Simulation summary

| Crystal | Symmetry | System | Functional | Remark | Result |
|---|---|---|---|---|---|
| SnCuCa | Imm2, orthorhombic | neutral vacancy on the Sn sublattice, Wyck. 4d, frac. coords [0, 0.1, 0.71], Sn-rich regime | DFT (r2SCAN) | - | defect formation energy without geometry optimisation 2.52 eV |
| Al₂Ba₃Sb₄ | Pnma, orthorhombic | - | r2SCAN+rVV10 | - | energy above the convex hull 3 meV atom⁻¹; cohesive energy Ec 3.76 eV/atom; crystal density 5.09 g cm⁻³; formation energy E_f calculated with spin–orbit coupling (SOC) -0.947 eV/atom |
| Pt₂Ni₅Mo₂ | C2/m, monoclinic | - | DFT (r2SCAN) | - | real part of the dielectric constant at a wavelength of 633 nm -4.5; imaginary part of the dielectric constant at a wavelength of 633 nm 47 |
| In₂SiTe | I4̄2d, tetragonal | - | perturbation theory (r2SCAN) | - | electronic dielectric constant supplied to AMSET 11.8 |
| Zn13In | Fm-3c | - | DFT (r2SCAN) | - | real part of the dielectric constant at a wavelength of 633 nm -32; imaginary part of the dielectric constant at a wavelength of 633 nm 46 |
| ScPd2Ga | Fm-3m | Pb substituting for Ga, 12.5% Pb | hybrid DFT (HSE06) | - | electronic DOS in a window of about ±0.4 eV centered on the Fermi energy 0.378 states/eV per atom |
| GaYF₆ | C2/m, monoclinic | - | r2SCAN+rVV10 | - | conduction-band effective mass 0.62 m0 |
| Tl3BiPa2O9 | P-3m1 | - | r2SCAN + spin-orbit coupling | - | spin-orbit-induced spin splitting in the valence band 0.00 meV; coefficient α of the SOC-induced valence-band spin splitting 0.00 eV Å; spin splitting of the conduction band 0.00 meV; spin-splitting strength α in the conduction band 0.00 eV Å |
| Mg₄SrBa₃ | P4/mmm, tetragonal | ε_[001] = +1.5%, uniaxial | DFT (PBEsol) | - | atomic volume 38.2 Å3/atom |
| Al₂Cu₂Pd₂TiMg | P4̄m2, tetragonal | - | DFT (r2SCAN) | - | compression modulus 134 GPa |
| Ga0.622In0.378Sb | F-43m | random alloy | hybrid DFT (HSE06) | - | L-point conduction-band edge relative to the valence-band top 1.00 eV |
| Pt₄Y₂Ge₃Si | P4̄m2, tetragonal | - | DFT (r2SCAN) | - | real part of the dielectric constant at a wavelength of 633 nm -1.0; imaginary part of the dielectric constant at a wavelength of 633 nm 13 |
| Ga₂CrO₄ | P3̄m1, trigonal | - | LDA+U | - | electronic DOS in a window of about ±0.2 eV centered on the Fermi energy 0.326 states/eV per atom; spin polarisation of the electronic states near the Fermi level 75.52 %; max. atomic spin moment ms 3.323 μB |
| RbLuPo2 | R-3m | - | r2SCAN+rVV10 shifted to the HSE06 gap | - | theoretical absorption onset relative to the band gap 0.43 eV; direct absorption edge (α = 10 μm⁻¹) 2.63 eV; linear absorption coefficient (direct transitions, 589 nm) 0.64 per μm; ideal solar conversion efficiency of a 0.5 micron thick PV cell without phonon-assisted absorption 14.6 % |
| Cu₃PO₄ | I4̄2m, tetragonal | - | hybrid DFT (HSE06) | - | theoretical direct band gap 1.66 eV; bandgap calculated with spin–orbit coupling (SOC) 1.26 eV; theoretical minimum direct band gap with spin-orbit coupling 1.58 eV |
| Sc12Ni6In | Im-3 | - | DFT (r2SCAN) | the magnetic order is undecided | largest atom-resolved magnetic moment 0.07 μB; μ_0M_s 0.07 T; Fermi-level spin polarization magnitude 21 %; magnetic energy difference ΔE = E_other − EFM (lowest-energy other order) 3 meV per magnetic atom |
| Na2SO4 | Cmcm | - | DFT (r2SCAN) | - | bulk-to-shear modulus ratio 1.80; longitudinal elastic wave velocity (vl) 5.59 km/s; sound velocity vT (shear mode) 3.16 km/s; average acoustic velocity 3.51 km/s; characteristic Debye temperature Θ 453 K; minimum lattice thermal conductivity 1.2 W m⁻¹ K⁻¹ |
| RuBi₂O₆ | C2/m, monoclinic | - | DFT (r2SCAN) | - | largest local spin moment inside an integration sphere 0.64 μB |
| InZn₄Sc₅ | P4/mmm, tetragonal | - | DFT (r2SCAN) | - | AFM ordering temperature (TN) 42 K; magnetic transition temperature (MFA) 62 K; ΘCW 48 K; magnon bandwidth 266 meV |
| Fe₂MgRbBr₈ | P1, triclinic | - | r2SCAN+U+rVV10 | - | energy above the convex hull 63 meV atom⁻¹; crystal density 3.95 g cm⁻³ |
| WMgO₄ | C2/m, monoclinic | temperature: 300 | hybrid DFT (HSE06) | - | HSE06 lattice thermal conductivity along the most conductive direction at 300 K 2.02 W m⁻¹ K⁻¹; orientation-averaged phonon thermal conductivity at 300 K excluding phonon-isotope scattering (BTE with the HSE06 hybrid functional) 1.80 W m⁻¹ K⁻¹; relative weight of the four-phonon channel in the scattering of phonons that carry heat, from HSE06-based Boltzmann transport at 300 K 24.0 %; HSE06 BTE mean free path Λ50 at 50% thermal conductivity accumulation at 300 K 18.4 nm; κL along a at 300 K (HSE06, BTE) 1.76 W m⁻¹ K⁻¹; κph,b (300 K, HSE06 BTE) 1.62 W m⁻¹ K⁻¹ |
| MgLaGe₂ | Pnma, orthorhombic | - | DFT (r2SCAN) | - | lanthanum electric field gradient (Vzz) -6.66 ×10²¹ V/m²; EFG asymmetry (La) 0.37; magnitude of CQ(La) 33.2 MHz; frequency of the uppermost La NQR line 7.01 MHz; magnesium electric field gradient (Vzz) -0.51 ×10²¹ V/m²; EFG asymmetry (Mg) 0.57 |
| Zr₂SrBaO₆ | P4/mmm, tetragonal | - | DFT (r2SCAN) | - | pressure coefficient of the band gap dE_g/dP 15.2 meV/GPa; theoretical volumetric deformation potential of the energy gap -2.50 eV; theoretical hydrostatic deformation potential of the lowest direct gap (dE/d ln V) -1.36 eV; bulk modulus −V(∂P/∂V) 164 GPa |
| AlIrRhZr | F4̄3m, cubic | - | DFT (r2SCAN) | - | reflectance at 450 nm 37 %; reflectance at 550 nm 41 %; reflectance at 633 nm 51 %; reflectance at 650 nm 51 % |
| (101̄2)-oriented MgLi₅SbTe₂ surface | P3̄m1, trigonal | - | r2SCAN+rVV10 | - | E_surf 0.40 J/m^2 |
| Ga₅AgBa₇Se₁₅ | P31c, trigonal | - | r2SCAN+rVV10 | - | conduction-band effective mass 0.33 m0 |
| BaMg₂Sb₂(0001) (P3̄m1) with a TiTe₂(0001) (P3̄m1) overlayer | - | - | r2SCAN+rVV10 with HSE06 band edges | this method failed a lab check: a barrier's change between two metals on one substrate | n-type Schottky barrier 1.26 eV; p-type Schottky barrier -0.0942 eV |
| Pt₆Pd₂B | Fm3̄m, cubic | - | DFT (r2SCAN) | - | elastic shear modulus 31.3 GPa; Young's modulus (Y) 89.8 GPa; Poisson's ratio 0.44; crystal density 17.6 g cm⁻³; bulk modulus −V(∂P/∂V) 235 GPa; universal anisotropy factor AU 0.01 |
| C14H16N2O2S4 | P21/c | - | hybrid DFT (HSE06) | - | theoretical band-gap energy 2.76 eV |
| (Hf₀.₆₆Zr₀.₃₄)O₂ glass | - | - | r2SCAN+rVV10 | a learned potential made the glass; this method failed its lab check; its conductivities tend to be low | harmonic (Allen-Feldman) thermal conductivity at 100 K 0.423 W m⁻¹ K⁻¹; harmonic (Allen-Feldman) thermal conductivity at 150 K 0.591 W m⁻¹ K⁻¹; harmonic (Allen-Feldman) thermal conductivity at 200 K 0.717 W m⁻¹ K⁻¹; harmonic (Allen-Feldman) thermal conductivity at 250 K 0.808 W m⁻¹ K⁻¹; harmonic (Allen-Feldman) thermal conductivity at 400 K 0.954 W m⁻¹ K⁻¹; harmonic (Allen-Feldman) thermal conductivity at 500 K 0.999 W m⁻¹ K⁻¹ |
| Mn6Al19Ga | Cm | - | DFT (r2SCAN) | - | electronic DOS in a window of about ±0.4 eV centered on the Fermi energy 0.389 states/eV per atom; spin polarisation of the electronic states near the Fermi level -14.24 %; max. atomic spin moment ms 2.140 μB |
| TiSCl | Pmmn, orthorhombic | wavelength: 633, thickness: 10 | DFT (r2SCAN) | - | reflectance contrast between polarisations at 633 nm 16 points |